Simulation summary

LaAlTe2 [Pm], electrons by HSE06 with spin–orbit coupling -> highest power factor over relaxation time (300 K) 10 ×10¹⁰ W/(m K² s), highest power factor over relaxation time (600 K) 36 ×10¹⁰ W/(m K² s), highest power factor over relaxation time (900 K) 66 ×10¹⁰ W/(m K² s)
Cu2YGe2 (112) [I4/mmm, tetragonal] by PBEsol -> work function 4.39 eV
K2AlGaTe4 [I-42m] by r2SCAN -> formation energy -0.90 eV per atom
AlK3As2 [P-1, triclinic], As interstitial (As_i), at the chemical potential limit most favorable to the defect by r2SCAN+rVV10 with HSE06 band edges (remark: further charges may be stable) -> formation energy with Fermi level at valence band top (charge +1) 0.91 eV, formation energy with Fermi level at valence band top (charge 0) 0.36 eV, formation energy with Fermi level at valence band top (charge -1) 0.97 eV, formation energy with Fermi level at valence band top (charge -2) 2.80 eV, formation energy with Fermi level at valence band top (charge -3) 4.16 eV
ordered Ba0.5Sr0.5F [R-3m, rhombohedral], under biaxial strain of +3% in the (0001) plane, other dimensions fixed by PET-MAD-S 1.6 (machine-learned potential) -> lowest optical phonon at the zone centre (negative if imaginary) 74.13 cm⁻¹
Sr2Au2Sb [Immm], (100) surface, 11.4 Å film by r2SCAN -> computed band gap 0.00 eV
BaIrSbO6 [P312] by r2SCAN shifted to the HSE06 gap -> refractive index at 589 nm (across c) 1.53, refractive index at 589 nm (along c) 2.26
AuLaGe3 [Cmcm, orthorhombic] by r2SCAN -> states at the Fermi level per eV per atom of its element (La 5d) 0.40, states at the Fermi level per eV per atom of its element (La 4f) 0.13, states at the Fermi level per eV per atom of its element (Au 5d) 0.11, states at the Fermi level per eV per atom of its element (Ge 4s) 0.069, states at the Fermi level per eV per atom of its element (Ge 4p) 0.29
LiMg7B16 [P6/mmm] by r2SCAN -> formation energy -0.17 eV per atom
La2Pd5Cu2 [P4/mmm] by r2SCAN -> elastic constant (C11) 158 GPa, elastic constant (C12) 78.8 GPa, elastic constant (C13) 103 GPa, elastic constant (C33) 155 GPa, elastic constant (C44) 19.0 GPa, elastic constant (C66) 36.1 GPa
HfTe2 [P63/mmc] by r2SCAN+rVV10 (remark: doubtful: it includes the strain energy of another functional's geometry) -> formation energy -0.83 eV per atom
Br [I4/m, tetragonal] by HSE06+BSE -> binding energy of the lowest direct exciton 1.680 eV
MgLiCsO2 [C2/m, monoclinic] by PBEsol -> lowest optical phonon at the zone centre (negative if imaginary) 34.62 cm⁻¹
Ga2LaGe2 [P-3m1, trigonal], neutral Ga-site vacancy (V_Ga), periodic cell with 30 atoms by HSE06 -> density of states within about 0.4 eV of the Fermi level 0.237 states/eV per atom
Sn2AuPd3 [P-3m1, trigonal] by r2SCAN -> shear modulus 21 GPa, Young's modulus 60 GPa
BaMg5Sn2 [P4/mmm] by r2SCAN -> density 3.61 g/cm³, energy above competing phases 114 meV/atom, cohesive energy 2.38 eV/atom, states at Fermi level 0.32 per eV per atom